With GGA-PBEsol, we obtain for BeZnS2 in P-4m2 (-2.4% uniaxial strain along [001]) an isotropic aggregate V_P of 6.606 km s⁻¹, a S-wave velocity of the polycrystalline material of 3.642 km s⁻¹ and an elastic Debye temperature θ_D of 475.3 K.

Calculations on Br3Cu4I in P-43m with GFN1-xTB (tight binding) yield an isotropic aggregate V_P of 3.707 km s⁻¹, a S-wave velocity of the polycrystalline material of 1.629 km s⁻¹ and an elastic Debye temperature θ_D of 185.3 K.

With PET-OMAD-S (machine-learned potential), we obtain for zinc-blende GaAs in F-43m an isotropic aggregate V_P of 4.634 km s⁻¹, a S-wave velocity of the polycrystalline material of 2.663 km s⁻¹ and an elastic Debye temperature θ_D of 311.0 K. Experiment gives it a longitudinal speed of sound of 5.2 km/s (293 K), a transverse speed of sound of 3.35 km/s (300 K) and a Debye temperature of 360 K (300 K).

Calculations on fluorite-type lutetium dihydride in Fm-3m with PET-OMAD-S (machine-learned potential) yield an isotropic aggregate V_P of 5.014 km s⁻¹, a S-wave velocity of the polycrystalline material of 3.205 km s⁻¹ and an elastic Debye temperature θ_D of 483.0 K. In the lab, LuH2 (Fm-3m) shows a Debye temperature of 361 K.

With GGA-PBEsol, we obtain for InAlN2 in P3m1 (-3.6% biaxial strain in the (10-10) plane) an isotropic aggregate V_P of 7.091 km s⁻¹, a S-wave velocity of the polycrystalline material of 3.515 km s⁻¹ and an elastic Debye temperature θ_D of 507.9 K.

Calculations on CaH2 in Fm-3m with LDA yield an isotropic aggregate V_P of 7.153 km s⁻¹, a S-wave velocity of the polycrystalline material of 4.278 km s⁻¹ and an elastic Debye temperature θ_D of 609.1 K.

Calculations on GaN3Sc2 in I4/mmm (uniaxial [001] strain of -1.5%) with GGA-PBEsol yield an isotropic aggregate V_P of 8.845 km s⁻¹, a S-wave velocity of the polycrystalline material of 5.279 km s⁻¹ and an elastic Debye temperature θ_D of 791.9 K.

Calculations on Pt6SnZn in Fm-3m with GGA-PBEsol yield an isotropic aggregate V_P of 4.330 km s⁻¹, a S-wave velocity of the polycrystalline material of 2.080 km s⁻¹ and an elastic Debye temperature θ_D of 280.3 K.

Calculations on YScGaN3 in P3m1 (-1.5% biaxial strain in the (0001) plane) with GGA-PBEsol yield an isotropic aggregate V_P of 7.551 km s⁻¹, a S-wave velocity of the polycrystalline material of 3.984 km s⁻¹ and an elastic Debye temperature θ_D of 590.6 K.

With GGA-PBEsol, we obtain for HfNi4Sn4Ti3 in P-43m an isotropic aggregate V_P of 5.373 km s⁻¹, a S-wave velocity of the polycrystalline material of 3.026 km s⁻¹ and an elastic Debye temperature θ_D of 387.9 K.

With GGA-PBEsol, we obtain for zincblende aluminum monophosphide (-1.2% (001) biaxial strain) an isotropic aggregate V_P of 7.993 km s⁻¹, a S-wave velocity of the polycrystalline material of 4.384 km s⁻¹ and an elastic Debye temperature θ_D of 534.4 K. In the lab, unstrained AlP (F-43m) shows a Debye temperature of 687 K (300 K).

Calculations on iridium (P = 12 GPa) with PET-OMAD-S (machine-learned potential) yield an isotropic aggregate V_P of 5.843 km s⁻¹, a S-wave velocity of the polycrystalline material of 3.494 km s⁻¹ and an elastic Debye temperature θ_D of 481.7 K. Measurements on Ir (Fm-3m) at ambient pressure find a Debye temperature of 420 K (calorimetric, limit T to 0 K). Measurements on Ir (fcc, Fm-3m) at ambient pressure find a longitudinal speed of sound of 5380 m/s (293 K) and a transverse speed of sound of 3050 m/s.

With PET-OMAD-S (machine-learned potential), we obtain for MgSr in Pm-3m an isotropic aggregate V_P of 3.665 km s⁻¹, a S-wave velocity of the polycrystalline material of 2.111 km s⁻¹ and an elastic Debye temperature θ_D of 213.2 K.

Calculations on B3 zinc monoxide (P = 3 GPa) with PET-OMAD-S (machine-learned potential) yield an isotropic aggregate V_P of 5.906 km s⁻¹, a S-wave velocity of the polycrystalline material of 2.477 km s⁻¹ and an elastic Debye temperature θ_D of 368.9 K. Experimentally, ZnO (P63mc) at ambient pressure has a longitudinal speed of sound of 6.33 km/s, a transverse speed of sound of 2868 m/s (ceramic, conventionally sintered, extrapolated to zero porosity, ultrasonic velocity) and a Debye temperature of 415 K.

With GGA-PBEsol, we obtain for Al3InP4 in P-43m an isotropic aggregate V_P of 6.674 km s⁻¹, a S-wave velocity of the polycrystalline material of 3.676 km s⁻¹ and an elastic Debye temperature θ_D of 438.6 K.

Calculations on diamond-cubic Ge in Fd-3m with GGA-PBEsol yield an isotropic aggregate V_P of 4.991 km s⁻¹, a S-wave velocity of the polycrystalline material of 3.016 km s⁻¹ and an elastic Debye temperature θ_D of 349.9 K. When it is measured, the longitudinal speed of sound is 5400 m/s, or 5.4 km/s, the transverse speed of sound is 3.26 km/s and the Debye temperature is 360 K (diamond type).

Calculations on InN2Sc in R-3m (+1.2% (10-10) biaxial strain) with GGA-PBEsol yield an isotropic aggregate V_P of 7.012 km s⁻¹, a S-wave velocity of the polycrystalline material of 3.982 km s⁻¹ and an elastic Debye temperature θ_D of 574.8 K.

With GGA-PBEsol, we obtain for C2GeSi in P-4m2 (uniaxial [001] strain of +1%) an isotropic aggregate V_P of 9.526 km s⁻¹, a S-wave velocity of the polycrystalline material of 5.983 km s⁻¹ and an elastic Debye temperature θ_D of 878.2 K.

With PET-OMAD-S (machine-learned potential), we obtain for rocksalt tantalum(IV) carbide in Fm-3m (P = 4 GPa) an isotropic aggregate V_P of 6.022 km s⁻¹, a S-wave velocity of the polycrystalline material of 3.290 km s⁻¹ and an elastic Debye temperature θ_D of 494.1 K. When TaC (NaCl type, Fm-3m) at ambient pressure is measured, the Debye temperature is 572 K (from elastic constants).

With GGA-PBEsol, we obtain for rock-salt CaSe in Fm-3m (+3% uniaxial strain along [001]) an isotropic aggregate V_P of 4.890 km s⁻¹, a S-wave velocity of the polycrystalline material of 2.941 km s⁻¹ and an elastic Debye temperature θ_D of 328.0 K.

With GGA-PBEsol, we obtain for aluminium arsenide (uniaxial [110] strain of +1.5%) an isotropic aggregate V_P of 5.783 km s⁻¹, a S-wave velocity of the polycrystalline material of 3.279 km s⁻¹ and an elastic Debye temperature θ_D of 381.4 K. In the lab, unstrained AlAs (F-43m) shows a longitudinal speed of sound of 5.7 km/s (approximate, derived from GaAs/AlAs superlattice line frequencies with elastic model, along growth axis, Raman folded acoustic phonons) and a Debye temperature of 416 K (single crystal).

Calculations on Ni3Pb in Pm-3m with PET-OMAD-S (machine-learned potential) yield an isotropic aggregate V_P of 4.490 km s⁻¹, a S-wave velocity of the polycrystalline material of 2.248 km s⁻¹ and an elastic Debye temperature θ_D of 317.4 K.

With GGA-PBEsol, we obtain for Cu3Ir in Pm-3m an isotropic aggregate V_P of 4.856 km s⁻¹, a S-wave velocity of the polycrystalline material of 2.235 km s⁻¹ and an elastic Debye temperature θ_D of 327.0 K.

With GGA-PBEsol, we obtain for ε-iron monosilicide (P = 4 GPa) an isotropic aggregate V_P of 8.452 km s⁻¹, a S-wave velocity of the polycrystalline material of 4.923 km s⁻¹ and an elastic Debye temperature θ_D of 741.9 K. In experiments on FeSi (P213) at ambient pressure, the Debye temperature is 520 K.